Calculations on tetragonal strontium lanthanum rhodium oxide SrLaRhO4 (I4mm, no. 107) with r²SCAN yield a convex hull distance ΔE_hull of 30 meV atom⁻¹, a cohesive energy of 5.76 eV/atom, a DOS(E_F) of 0.04 per eV per atom, a band-structure Sommerfeld coefficient γ_band of 0.70 mJ/(mol K²) and a density of 6.72 g/cm³.
With r²SCAN, we obtain for tetragonal holmium indium germanide Ho11In6Ge4 (I4/mmm, no. 139) a convex hull distance ΔE_hull of 0.0 meV atom⁻¹, a DOS(E_F) of 0.39 per eV per atom, a band-structure Sommerfeld coefficient γ_band of 19.1 mJ/(mol K²) and a density of 8.83 g/cm³.